DFT results

When CsAlSe₂ (Ama2, No. 40) (fixed CsAlTe₂ cell) is calculated with HSE06+BSE, the binding energy of the lowest direct exciton is 0.735 eV. We ran DFT-r2SCAN on Mg₂Cu₃P (P6₃/mmc, No. 194) and found that its volume is 14 Å³ per atom.